DFT-PBE gives Sc₂YN₃ [P-3m1, No. 164] a volume of the unit cell of 75.50 Å³ and a number of formula units Z of 1.

GFN1-xTB (tight binding) predicts that GeSi₇ [Pm, No. 6] has a conventional cell volume of 356.0 Å³ and a number of formula units Z of 2.

DFT-PBEsol gives K2PdCl4 [I4/mmm] a conventional cell volume (Z = 2) of 365.9 Å³.

DFT (LDA) gives Hg₃B₂O₆ [R-3c, No. 167] (remark: doubtful: it relaxed to a cell whose proportions differ from the given one's by over 8%) a unit-cell volume (hexagonal axes, 66 atoms) of 809.1 Å³ and a volume per atom of 12.26 Å³.

DFT-PBEsol gives CaYPt₂ [C2, No. 5] a unit cell volume of 174.0 Å³ and a number of formula units Z of 2.

DFT-PBEsol predicts that Sc6Sb4SeS [C2] has a conventional cell volume (24 atoms) of 538.4 Å³.

DFT-r2SCAN predicts that AuGaCl4 [I-4] has a volume of the unit cell of 332.0 Å³, a number of atoms in the cell of 12 and a volume per atom of 27.66 Å³.

r2SCAN+rVV10 gives La₅Ni₆Si₆ [I4/mmm, No. 139] a cell volume (34 atoms) of 634.4 Å³.

rev-vdW-DF2 predicts that Sc2RhTe6 [P-31m] has a unit cell volume (9 atoms) of 253.2 Å³ and a volume per atom of 28.13 Å³.

r2SCAN+rVV10 gives Cd₃ZnBr₈ [R-3m, No. 166] a unit cell volume (hexagonal axes) of 1005 Å³ and a number of formula units Z of 3.

DFT-PBE gives LiSrN [P4₂/mmc, No. 131] a unit cell volume of 109.3 Å³, a number of atoms in the cell of 6 and a volume per atom of 18.22 Å³.

r2SCAN+rVV10 gives MgHg₂CdS₄ [I-42m, No. 121] a unit cell volume of 393.8 Å³ and a number of formula units Z of 2.

SevenNet-l3i5 (machine-learned potential) gives sodium azide [R-3m, No. 166] a unit-cell volume (hexagonal axes) of 182.2 Å³ and a number of formula units Z of 3.

DFT-HSE06 predicts that Sc₄Pb₅Ge₃ [Cm, No. 8] has a cell volume (Z = 2) of 554.9 Å³.

PET-MAD-S 1.6 (machine-learned potential) gives NaCl-type barium sulphide a unit cell volume of 264.6 Å³, a number of atoms in the cell of 8 and a volume per atom of 33.07 Å³.

DFT-r2SCAN gives W₅Sn [Cmmm, No. 65] a unit cell volume (Z = 2) of 198.7 Å³ and a volume per atom of 16.55 Å³.